{"compound": "xenotime-type DyAsO4", "system": "T = 600 K", "method": "DFT (r2SCAN)", "50% thermal conductivity accumulation frequency [cm^-1]": 65, "90% thermal conductivity accumulation frequency [cm^-1]": 170}
{"compound": "BiMn3(BO3)4", "space_group": "C2", "system": "at 300 K", "method": "r2SCAN+U", "50% thermal conductivity accumulation frequency [cm^-1]": 69, "90% thermal conductivity accumulation frequency [cm^-1]": 295}
{"compound": "Ba3Pt2O9", "space_group": "R-3c", "system": "at 300 K", "method": "DFT (r2SCAN)", "50% thermal conductivity accumulation frequency [cm^-1]": 49, "90% thermal conductivity accumulation frequency [cm^-1]": 101}
{"compound": "MnInCr4Se8", "space_group": "F-43m", "system": "T = 300 K", "method": "DFT (r2SCAN)", "50% thermal conductivity accumulation frequency [cm^-1]": 43, "90% thermal conductivity accumulation frequency [cm^-1]": 104}
{"compound": "L10 FePd", "space_group": "P4/mmm", "system": "T = 600 K", "method": "DFT (r2SCAN)", "50% thermal conductivity accumulation frequency [cm^-1]": 92, "90% thermal conductivity accumulation frequency [cm^-1]": 177}
{"compound": "Rb4MnBr6", "space_group": "R-3c", "system": "T = 300 K", "method": "r2SCAN+U+rVV10", "50% thermal conductivity accumulation frequency [cm^-1]": 25, "90% thermal conductivity accumulation frequency [cm^-1]": 75}
{"compound": "La2Cu2O5", "space_group": "C2/m", "system": "T = 300 K", "method": "DFT (r2SCAN)", "50% thermal conductivity accumulation frequency [cm^-1]": 60, "90% thermal conductivity accumulation frequency [cm^-1]": 207}
{"compound": "AgBi2RuO8", "space_group": "Cmmm", "system": "at 300 K", "method": "DFT (r2SCAN)", "50% thermal conductivity accumulation frequency [cm^-1]": 59, "90% thermal conductivity accumulation frequency [cm^-1]": 154}